Simulation summary

Formula	Space group	Theory	Fermi-level DOS including spin-orbit effects [per eV per atom]
Ca6Ag5Sn	Immm	DFT (r2SCAN)	0.54
Sc8RuBi2	Immm	DFT (r2SCAN)	0.69